Calculated properties

When orthorhombic Al3Pd [Pnma, orthorhombic] is calculated with DFT (r2SCAN), the Pd 4d contribution to N(E_F) in states per eV per Pd atom is 0.099 and the Al 3p contribution to N(E_F) in states per eV per Al atom is 0.21.

When tetragonal ZnCo2MnN [P4/mmm, tetragonal] is calculated with DFT (r2SCAN), the Mn 3d contribution to N(E_F) in states per eV per Mn atom is 0.39, the Co 3d contribution to N(E_F) in states per eV per Co atom is 0.89, the Zn 3d contribution to N(E_F) in states per eV per Zn atom is 0.015 and the N 2p contribution to N(E_F) in states per eV per N atom is 0.17.